First-principles data

orthorhombic Bi$_{2}$ZnBa$_{2}$ (Ibam, orthorhombic), vacant bismuth site (Va$_{Bi}$) by r2SCAN+rVV10 with HSE06 band edges (remark: further charges may be stable) → (+/0) thermodynamic transition level above the valence band edge 0.53 eV, (+/0) thermodynamic transition level below the conduction band edge 0.02 eV
orthorhombic CuBSe$_{2}$ (Pna2$_{1}$, orthorhombic), magnesium on the copper site (Mg$_{Cu}$) by HSE06 → (+/-) thermodynamic transition level above the valence band edge 2.12 eV, (+/-) thermodynamic transition level below the conduction band edge 0.49 eV